{"formula": "Zr₄SiC₂Sb", "sg": "P6̄m2, no. 187", "xc": "r2SCAN", "Sb quadrupolar coupling constant CQ (absolute value) [MHz]": 310, "position of the highest-frequency peak in the antimony NQR spectrum [MHz]": 93.0}
{"formula": "TiV(PO₄)₃", "sg": "R3c, no. 161", "xc": "r2SCAN", "V quadrupolar coupling constant CQ (absolute value) [MHz]": 0.979, "position of the highest-frequency peak in the vanadium NQR spectrum [MHz]": 0.210, "electric field gradient Vzz at P [×10²¹ V/m²]": 2.04, "electric field gradient asymmetry η at the phosphorus nucleus": 0.96}
{"formula": "C₁₅H₁₀KNO₅", "sg": "P2₁, no. 4", "xc": "r2SCAN+rVV10", "N quadrupolar coupling constant CQ (absolute value) [MHz]": 3.30, "position of the highest-frequency peak in the nitrogen NQR spectrum [MHz]": 2.51}
{"formula": "CaLaRh₂In₄", "sg": "Amm2, no. 38", "xc": "r2SCAN", "La quadrupolar coupling constant CQ (absolute value) [MHz]": 29.3, "position of the highest-frequency peak in the lanthanum NQR spectrum [MHz]": 5.90}
{"formula": "CuBS₂", "sg": "P2₁, no. 4", "xc": "r2SCAN", "B quadrupolar coupling constant CQ (absolute value) [MHz]": 1.90, "position of the highest-frequency peak in the boron NQR spectrum [MHz]": 0.970}
{"formula": "K2Sc2PaS6", "sg": "C2/m", "xc": "r2SCAN+rVV10", "Sc quadrupolar coupling constant CQ (absolute value) [MHz]": 2.82, "position of the highest-frequency peak in the scandium NQR spectrum [MHz]": 0.596}
{"formula": "Mg₄TiTa₃N₈", "sg": "R3̄m, no. 166", "xc": "r2SCAN", "Ta quadrupolar coupling constant CQ (absolute value) [MHz]": 422, "position of the highest-frequency peak in the tantalum NQR spectrum [MHz]": 85.8}
{"formula": "Mg4PdSb", "sg": "C2/c", "xc": "r2SCAN", "Sb quadrupolar coupling constant CQ (absolute value) [MHz]": 109, "position of the highest-frequency peak in the antimony NQR spectrum [MHz]": 30.2}
{"formula": "BaBe₂H₆", "sg": "C2/c, no. 15", "xc": "r2SCAN", "Be quadrupolar coupling constant CQ (absolute value) [MHz]": 0.458, "position of the highest-frequency peak in the beryllium NQR spectrum [MHz]": 0.261}
{"formula": "TaPdAu₄", "sg": "C2/m, no. 12", "xc": "r2SCAN", "Pd quadrupolar coupling constant CQ (absolute value) [MHz]": 90.4, "position of the highest-frequency peak in the palladium NQR spectrum [MHz]": 25.0}
{"formula": "Mn₃Co₄Ga", "sg": "I4/mmm, no. 139", "xc": "r2SCAN", "Ga quadrupolar coupling constant CQ (absolute value) [MHz]": 0.601, "position of the highest-frequency peak in the gallium NQR spectrum [MHz]": 0.300}
{"formula": "SrInSn₂", "sg": "P4/mmm, no. 123", "xc": "r2SCAN", "In quadrupolar coupling constant CQ (absolute value) [MHz]": 60.8, "position of the highest-frequency peak in the indium NQR spectrum [MHz]": 10.1, "electric field gradient Vzz at Sn [×10²¹ V/m²]": -5.57, "electric field gradient asymmetry η at the tin nucleus": 0.00}
{"formula": "MnTiVSe₂S₂", "sg": "Cm, no. 8", "xc": "r2SCAN", "Ti quadrupolar coupling constant CQ (absolute value) [MHz]": 15.4, "position of the highest-frequency peak in the titanium NQR spectrum [MHz]": 3.30, "electric field gradient Vzz at V [×10²¹ V/m²]": -1.53, "electric field gradient asymmetry η at the vanadium nucleus": 0.60, "V quadrupolar coupling constant CQ (absolute value) [MHz]": 1.93, "position of the highest-frequency peak in the vanadium NQR spectrum [MHz]": 0.398}
{"formula": "Sr2Ni3PdSn4", "sg": "P-4m2", "xc": "r2SCAN", "Pd quadrupolar coupling constant CQ (absolute value) [MHz]": 75.5, "position of the highest-frequency peak in the palladium NQR spectrum [MHz]": 22.7}
{"formula": "BaEuH₂I₂", "sg": "P4mm, no. 99", "xc": "r2SCAN+rVV10", "Eu quadrupolar coupling constant CQ (absolute value) [MHz]": 166, "position of the highest-frequency peak in the europium NQR spectrum [MHz]": 49.8, "electric field gradient Vzz at H [×10²¹ V/m²]": -0.054, "electric field gradient asymmetry η at the hydrogen nucleus": 0.38, "H quadrupolar coupling constant CQ (absolute value) [MHz]": 0.0037, "position of the highest-frequency peak in the hydrogen NQR spectrum [MHz]": 0.0031}
{"formula": "Nb₂IrGa₃", "sg": "P6₃/mmc, no. 194", "xc": "r2SCAN", "Ga quadrupolar coupling constant CQ (absolute value) [MHz]": 23.6, "position of the highest-frequency peak in the gallium NQR spectrum [MHz]": 12.2}
{"formula": "C6H3ClF5N", "sg": "P-1", "xc": "r2SCAN+rVV10", "Cl quadrupolar coupling constant CQ (absolute value) [MHz]": 3.61, "position of the highest-frequency peak in the chlorine NQR spectrum [MHz]": 2.08}
{"formula": "CaZn₆Ga₂", "sg": "P4/mmm, no. 123", "xc": "r2SCAN", "Ga quadrupolar coupling constant CQ (absolute value) [MHz]": 12.7, "position of the highest-frequency peak in the gallium NQR spectrum [MHz]": 6.33}
{"formula": "NbO-type MoN", "xc": "r2SCAN", "N quadrupolar coupling constant CQ (absolute value) [MHz]": 0.592, "position of the highest-frequency peak in the nitrogen NQR spectrum [MHz]": 0.444}
{"formula": "RbK₂GdCr₂O₈", "sg": "C2, no. 5", "xc": "r2SCAN+U", "K quadrupolar coupling constant CQ (absolute value) [MHz]": 0.626, "position of the highest-frequency peak in the potassium NQR spectrum [MHz]": 0.353, "electric field gradient Vzz at Gd [×10²¹ V/m²]": -1.93, "electric field gradient asymmetry η at the gadolinium nucleus": 0.81, "Gd quadrupolar coupling constant CQ (absolute value) [MHz]": 59.3, "position of the highest-frequency peak in the gadolinium NQR spectrum [MHz]": 32.7}
{"formula": "Mg₂ZrZn₉", "sg": "R3̄m, no. 166", "xc": "r2SCAN", "Zr quadrupolar coupling constant CQ (absolute value) [MHz]": 13.6, "position of the highest-frequency peak in the zirconium NQR spectrum [MHz]": 4.07}
{"formula": "Mg3NiAl3Si2", "sg": "P-62m", "xc": "r2SCAN", "Ni quadrupolar coupling constant CQ (absolute value) [MHz]": 15.2, "position of the highest-frequency peak in the nickel NQR spectrum [MHz]": 7.60, "electric field gradient Vzz at Al [×10²¹ V/m²]": 0.91, "electric field gradient asymmetry η at the aluminum nucleus": 0.75, "Al quadrupolar coupling constant CQ (absolute value) [MHz]": 3.22, "position of the highest-frequency peak in the aluminum NQR spectrum [MHz]": 0.888}
{"formula": "Li₂ScInS₄", "sg": "P2/m, no. 10", "xc": "r2SCAN", "In quadrupolar coupling constant CQ (absolute value) [MHz]": 44.2, "position of the highest-frequency peak in the indium NQR spectrum [MHz]": 7.33}
{"formula": "CrMnPd₄Ga₂", "sg": "P4/mmm, no. 123", "xc": "r2SCAN", "Mn quadrupolar coupling constant CQ (absolute value) [MHz]": 7.99, "position of the highest-frequency peak in the manganese NQR spectrum [MHz]": 2.40, "electric field gradient Vzz at Pd [×10²¹ V/m²]": 3.87, "electric field gradient asymmetry η at the palladium nucleus": 0.22, "Pd quadrupolar coupling constant CQ (absolute value) [MHz]": 61.8, "position of the highest-frequency peak in the palladium NQR spectrum [MHz]": 18.4}
{"formula": "BaGa₂HfCl₈", "sg": "P2/m, no. 10", "xc": "r2SCAN+rVV10", "Ga quadrupolar coupling constant CQ (absolute value) [MHz]": 15.2, "position of the highest-frequency peak in the gallium NQR spectrum [MHz]": 8.00, "electric field gradient Vzz at Hf [×10²¹ V/m²]": -17.3, "electric field gradient asymmetry η at the hafnium nucleus": 0.30, "Hf quadrupolar coupling constant CQ (absolute value) [MHz]": 1410, "position of the highest-frequency peak in the hafnium NQR spectrum [MHz]": 299}
{"formula": "BaCaRh₂N₂", "sg": "P4̄m2, no. 115", "xc": "r2SCAN", "Ca quadrupolar coupling constant CQ (absolute value) [MHz]": 0.305, "position of the highest-frequency peak in the calcium NQR spectrum [MHz]": 0.065, "electric field gradient Vzz at Rh [×10²¹ V/m²]": -13.8, "electric field gradient asymmetry η at the rhodium nucleus": 0.03, "electric field gradient Vzz at N [×10²¹ V/m²]": -4.78, "electric field gradient asymmetry η at the nitrogen nucleus": 0.07}
{"formula": "C₈H₇ClO", "sg": "P2₁2₁2₁, no. 19", "xc": "r2SCAN+rVV10", "Cl quadrupolar coupling constant CQ (absolute value) [MHz]": 68.1, "position of the highest-frequency peak in the chlorine NQR spectrum [MHz]": 34.1}
{"formula": "RbLiAcCl₅", "sg": "C2/c, no. 15", "xc": "r2SCAN+rVV10", "Li quadrupolar coupling constant CQ (absolute value) [MHz]": 0.027, "position of the highest-frequency peak in the lithium NQR spectrum [MHz]": 0.015, "electric field gradient Vzz at Ac [×10²¹ V/m²]": 12.3, "electric field gradient asymmetry η at the actinium nucleus": 0.56}
{"formula": "Ba₂NbWO₆", "sg": "Fm3̄m, no. 225", "xc": "r2SCAN+U", "Nb quadrupolar coupling constant CQ (absolute value) [MHz]": 1.97, "position of the highest-frequency peak in the niobium NQR spectrum [MHz]": 0.328, "electric field gradient Vzz at W [×10²¹ V/m²]": -0.52, "electric field gradient asymmetry η at the tungsten nucleus": 0.00, "electric field gradient Vzz at O [×10²¹ V/m²]": 3.20, "electric field gradient asymmetry η at the oxygen nucleus": 0.13}
{"formula": "KBa₂Nb₃O₁₀", "sg": "P4/mmm, no. 123", "xc": "r2SCAN", "Ba quadrupolar coupling constant CQ (absolute value) [MHz]": 16.3, "position of the highest-frequency peak in the barium NQR spectrum [MHz]": 8.15}
{"formula": "VMnNi₆", "sg": "P4/mmm, no. 123", "xc": "r2SCAN", "Mn quadrupolar coupling constant CQ (absolute value) [MHz]": 3.99, "position of the highest-frequency peak in the manganese NQR spectrum [MHz]": 1.20}
{"formula": "ScHfZrCu", "sg": "P4mm", "xc": "r2SCAN", "Hf quadrupolar coupling constant CQ (absolute value) [MHz]": 296, "position of the highest-frequency peak in the hafnium NQR spectrum [MHz]": 63.5, "electric field gradient Vzz at Zr [×10²¹ V/m²]": -3.44, "electric field gradient asymmetry η at the zirconium nucleus": 0.00, "Zr quadrupolar coupling constant CQ (absolute value) [MHz]": 14.6, "position of the highest-frequency peak in the zirconium NQR spectrum [MHz]": 4.39}